With VASP (PBEsol with hybrid band edges), we obtain for 4H-SiC, doped with 10^18 cm⁻³ Al, grown at 1600 °C with anion share 0.8 (remark: in holes, at the solubility limit) a common logarithm of the doping limit per cubic centimetre of 16.93.